hexagonal Sc$_3$RhGa$_3$Sn$_2$ in P-62m
functional: r²SCAN
average QTAIM atomic volume of Sc: 12.3 Å3
average QTAIM atomic volume of Rh: 22.0 Å3
average QTAIM atomic volume of Ga: 18.0 Å3
average QTAIM atomic volume of Sn: 30.9 Å3

hexagonal Hf$_2$WB$_6$ in P6/mmm
functional: r²SCAN
enthalpy of formation: -0.73 eV atom⁻¹

Ca3Al2P4 in C2/c
functional: diffusion Monte Carlo on cohesion (with LDA's fixed nodes, against r2SCAN)
ΔE$_{coh}$ (DMC − DFT): -0.16 eV atom⁻¹

4H-SiC in P63mc, Sr on C's site, site 2a at 0 0 0.19, in the growth that favours it most
functional: r2SCAN with HSE06 band edges
remark: further charges may be stable
formation energy with the Fermi level at midgap: 11.31 eV

orthorhombic Y$_2$ScRhPd$_2$Sn$_3$ in Amm2
functional: r²SCAN
number of electrons in occupied 4d states per Y atom: 2.1
centre of gravity of the occupied Y 4d states with respect to the Fermi energy: -2.51 eV
number of electrons in occupied 3d states per Sc atom: 1.7
centre of gravity of the occupied Sc 3d states with respect to the Fermi energy: -2.05 eV
number of electrons in occupied 4d states per Rh atom: 8.4
centre of gravity of the occupied Rh 4d states with respect to the Fermi energy: -2.67 eV

orthorhombic Hf$_3$Zr$_2$Rh$_3$ in Immm
functional: r²SCAN
number of electrons in occupied 5d states per Hf atom: 2.8
centre of gravity of the occupied Hf 5d states with respect to the Fermi energy: -2.90 eV
number of electrons in occupied 4d states per Zr atom: 3.2
centre of gravity of the occupied Zr 4d states with respect to the Fermi energy: -1.74 eV
number of electrons in occupied 4d states per Rh atom: 8.3
centre of gravity of the occupied Rh 4d states with respect to the Fermi energy: -3.33 eV

tetragonal Ti$_2$VBi in P4/mmm
functional: r²SCAN
electronic density of states near the Fermi level (within about 0.2 eV): 0.883 states/eV per atom
average band velocity magnitude at E$_F$: 2.941 10⁵ m/s

LaMg3Bi3 in R-3
functional: r2SCAN+rVV10
remark: without LO-TO splitting
highest-frequency Γ mode without LO–TO splitting: 245 cm^-1